DFT results

r2SCAN predicts that Ti5W3In2 [Pmmm] has a volume of the unit cell of 343.8 Å³ and a number of formula units Z of 2.
r2SCAN predicts that CaMg2Zn2In2 [R-3m] has a volume of the unit cell (hexagonal axes) of 480.9 Å³ and a number of atoms in the cell of 21.
r2SCAN gives LaRh2In2 [P4/nmm] a volume of the unit cell (Z = 2) of 221.1 Å³.
mBEEF gives KGaSi [P63/mmc] a volume of the unit cell of 165.0 Å³, a number of atoms in the cell of 6 and a volume per atom of 27.50 Å³.
r²SCAN+rVV10 gives LiTiP$_{2}$S$_{6}$ [C2, #5] a volume of the unit cell of 403.6 Å³ and a number of atoms in the cell of 20.
r2SCAN predicts that BaAgTiSbO$_{6}$ [F$\bar{4}$3m, #216] has a volume of the unit cell (Z = 4) of 498.8 Å³.
r2SCAN predicts that Ca$_{2}$PdPt$_{5}$Al$_{4}$ [Cmmm, #65] has a volume of the unit cell (24 atoms) of 423.3 Å³.
r²SCAN+U gives rhombohedral lanthanum nickel manganite [R$\bar{3}$, #148] a volume of the unit cell (hexagonal axes, 30 atoms) of 349.2 Å³.
PBE predicts that Al$_{8}$P$_{7}$As [R3m, #160] has a volume of the unit cell (hexagonal axes) of 1016 Å³ and a number of formula units Z of 3.
optB88-vdW predicts that Cu2P [Fm-3m] has a volume of the unit cell of 169.9 Å³ and a number of formula units Z of 4.
HSE06 predicts that lithium metaborate (LiBO$_{2}$) [P4$_{1}$2$_{1}$2, #92] has a volume of the unit cell (Z = 4) of 115.5 Å³.
SevenNet-0 (machine-learned potential) predicts that Sc$_{3}$GaN [Pm$\bar{3}$m, #221] has a volume of the unit cell of 85.77 Å³ and a number of atoms in the cell of 5.